1. Cu2InSn in Pmmn: PET-MAD-S 1.6 (machine-learned potential) volume of the conventional unit cell (8 atoms) 148.5 Å³
2. Zn5SSe2Te2 in Imm2, orthorhombic: LDA unit cell volume (20 atoms) 465.2 Å³, volume per atom 23.26 Å³
3. Nb3Mo2N5 in R-3m, rhombohedral: PBE cell volume (hexagonal axes, 30 atoms) 316.8 Å³
4. Mg2BaSb2 in C2/m, monoclinic: LDA volume of the unit cell (10 atoms) 306.2 Å³